Simulation summary

We ran DFT (r2SCAN) on TbHfTaN4 (#62) and found that its atomic volume is 13.0 A^3/atom.
When FePt12Cu3 (#123) is calculated with DFT (r2SCAN), the density of states at the Fermi level with spin-orbit coupling is 0.90 per eV per atom and the cohesion energy calculated with SO coupling is 5.04 eV/atom.
When IGZO (#160) (pressure: 5 GPa) is calculated with DFT (LDA), the atomic volume is 11.1 A^3/atom.
When Sn3GeS4 (#6) is calculated with DFT (r2SCAN), the NLO coefficient d_powder is 47.4 pm/V, the largest nonlinear optical coefficient d with fundamental and second harmonic polarised in the same direction is 81.3 pm/V and the Miller's delta is 0.034 pm/V.
We ran r2SCAN+rVV10 and r2SCAN on W2MoSe4S2 (P3m1) and found that its most intense Raman peak is 254 cm-1, its area percentage of the strongest Raman peak is 31, its scattering efficiency of the strongest Raman line is 1200 ×10⁻⁹ per cm per sr, its Raman efficiency (total) is 3900 ×10⁻⁹ per cm per sr and its average electronic dielectric constant is 11.25.
When rutile (titanium dioxide) is calculated with HSEsol, the optical transition energy (median) is 6.643 eV.
When FeHfTaO6 (#102) is calculated with hybrid DFT (HSE06), the magnitude of the largest Fe magnetic moment within atomic spheres is 4.10 μ_B.
We ran DFT (r2SCAN) on Sc4Zn2InGa (#166) and found that its V_zz at the Zn nucleus is -0.01 ×10²¹ V/m², its V_zz at the In nucleus is 0.20 ×10²¹ V/m², its (V_xx − V_yy)/V_zz at the In site is 0.00, its absolute value of eQV_zz/h at the indium nucleus is 3.70 MHz, its maximum indium nuclear quadrupole resonance (NQR) frequency is 0.617 MHz and its V_zz at the Ga nucleus is -0.22 ×10²¹ V/m².
When CeNiSb2 (#11) is calculated with DFT (r2SCAN), the 5d-projected local density of states at the Fermi level per eV per cerium atom is 0.44, the 4f-projected local density of states at the Fermi level per eV per cerium atom is 1.03, the 3d-projected local density of states at the Fermi level per eV per nickel atom is 0.69, the 5s-projected local density of states at the Fermi level per eV per antimony atom is 0.023 and the 5p-projected local density of states at the Fermi level per eV per antimony atom is 0.32.
We ran DFT (r2SCAN) on ScGaO3 (Pnma) and found that its atomic volume is 10.0 A^3/atom.
We ran B3LYP on titanium tetrachloride (#14) (remark: it relaxed far from the starting structure) and found that its theoretical smallest direct gap is 5.33 eV.
When Na3BrI2 (#9) is calculated with DFT (r2SCAN) (remark: doubtful: it includes the strain energy of another functional's geometry), the ΔE relative to the Imm2 configuration is -0.599 meV/atom.